DFT results

We ran r2SCAN+rVV10 on NaLiBe2As2 [P-3m1, trigonal] and found that its unit cell volume (6 atoms) is 101.2 Å³.

We ran MS-PBEl on B4NP2Sb [P3m1, trigonal] and found that its unit cell volume is 95.55 Å³ and its number of formula units Z is 1.

When Na2BeGeSe4 [I-4, tetragonal] is calculated with r²SCAN, the unit cell volume (Z = 2) is 387.0 Å³.

We ran HSE06 on Mg2CdSe3 [Cc, monoclinic] and found that its unit cell volume is 652.8 Å³ and its number of formula units Z is 4.